r²SCAN+rVV10 predicts that CoPt<sub>2</sub>Te<sub>6</sub> [P-31m] has a single-layer strain on separation from the parent crystal of -3.6 %, a bulk interlayer spacing of 5.33 Å and a closest interlayer contact distance of 3.45 Å.
r²SCAN+rVV10 gives BaCa<sub>3</sub>Pd [I4mm] a single-layer strain on separation from the parent crystal of -3.7 %, a bulk interlayer spacing of 5.85 Å and a closest interlayer contact distance of 4.09 Å.
r²SCAN+rVV10 predicts that BeNH [P4/nmm] has a single-layer strain on separation from the parent crystal of 0.0 %, a bulk interlayer spacing of 4.52 Å and a closest interlayer contact distance of 2.34 Å.
r²SCAN+rVV10 predicts that TlAgICl [P3m1] has a single-layer strain on separation from the parent crystal of 3.1 %, a bulk interlayer spacing of 7.33 Å and a closest interlayer contact distance of 3.65 Å.